DFT results

CaH2O2 [No. 164] by MACE-MPA-0+D3(BJ) (machine-learned potential) => volume of the unit cell (Z = 1) 53.34 Å³
Fe2Rb4S5 [No. 2] by r2SCAN+rVV10 => volume of the conventional unit cell 620.2 Å³, number of atoms in the cell 22, volume per atom 28.19 Å³